| compound | symmetry | case | functional | remark | result | lab value |
|---|---|---|---|---|---|---|
| glassy AlNO (atomic ratio Al:N:O = 42.9:14.3:42.9) | - | V_{Al}, average over sites | HSE06 | this method missed its lab check in oxides; a learned potential made the glass | vertical trap level above the valence band edge for q = -3 → -2 1.23 eV; E_CBM − ε_vert(-3→-2) 3.27 eV | - |
| trigonal CsPbGaF6 | No. 149 | - | r2SCAN shifted to the HSE06 gap | - | zero-frequency electronic refractive index 1.50; electronic part of the relative permittivity (ε_el) 2.25; refractive index at a wavelength of 589 nm 1.51; long-wavelength birefringence 0.029; optical birefringence at 589 nm 0.029; V-number 48 | - |
| Hf2CrN | R-3m | - | LDA | - | mean density of states in a window of roughly ±0.2 eV centred on E_F 0.965 states/eV per atom; average band velocity magnitude at E_F 2.578 10⁵ m/s; spin polarization near the Fermi level -17.44 %; highest spin magnetic moment among all atomic sites 2.187 μ_B | - |
| SrCa3N2F2 | R-3m | - | PBEsol | - | transverse acoustic velocity v_T in polycrystalline form 3.571 km/s; θ_D from the mean sound velocity 467.3 K | - |
| trigonal MgZn2O3 | No. 164 | - | r2SCAN | - | a 3.004 Å; c 14.71 Å | - |
| In(101)/NiTiO3(0001) interface | - | - | r2SCAN+rVV10 | - | shortest film–substrate distance 2.25 Å; interface dipole Δ -0.203 eV | - |
| hexagonal TiSe (titanium monoselenide) | No. 187 | - | PBEsol | - | ΔE_f -1.25 eV atom⁻¹ | TiSe (phase not stated): formation enthalpy -222 kJ/mol (298.15 K, provisional value, uncertainty 42 kJ/mol, phase homogeneity range uncertain, calorimetry) |
| tetragonal Hf2TiSiO8 | No. 119 | under 3 GPa | HSE06 | - | calculated energy gap 5.58 eV | - |
| monoclinic SrSn(PO4)2 | No. 15 | - | r2SCAN | - | mean Sr on-site force constant 91 N/m; mean Sn on-site force constant 461 N/m; mean P on-site force constant 1023 N/m; mean O on-site force constant 353 N/m | - |
| tetragonal Hf2Pt2InSb | No. 122 | - | r2SCAN | - | volume 21.3 Å³ per atom | - |
| zincblende zinc(II) selenide | - | (Al_{Zn} + V_{Se}) complex | HSE06 | the host may rearrange around Al_Zn–v_Se(-1); shallow levels aren't counted | most negative thermodynamically stable charge state -1 e | - |
| C12H18N4O6U | P-1 | - | r2SCAN+rVV10 | - | mean atoms-in-molecules (AIM) charge on N -1.32 e; mean atoms-in-molecules (AIM) charge on H 0.09 e; mean atoms-in-molecules (AIM) charge on U 3.03 e; mean atoms-in-molecules (AIM) charge on C 0.63 e; mean atoms-in-molecules (AIM) charge on O -1.14 e | - |
| Ti(10-10)/Cs2O(0001) interface | - | - | r2SCAN+rVV10 | this method failed a lab check: work of separation | work of separation 0.435 J/m2 | - |
| HfS2 | Fd-3m | Hf vacancy, in the growth that favours it most | r2SCAN with HSE06 band edges | further charges may be stable | defect formation energy at the valence band maximum (q = +2) 1.77 eV; defect formation energy at the valence band maximum (q = +1) 2.48 eV; defect formation energy at the valence band maximum (q = 0) 2.85 eV; defect formation energy at the valence band maximum (q = -2) 4.84 eV; defect formation energy at the valence band maximum (q = -4) 6.93 eV | - |
| Ba2ZnPN | P21/m | - | r2SCAN+rVV10 | - | specific heat capacity at constant volume c_V (T = 298 K) 0.298 J/(g K) | - |
| tetragonal Ca2PdPt4Si3 | No. 115 | - | r2SCAN | - | ρλ along the worst axis 22.8 ×10⁻¹⁶ Ω m² | - |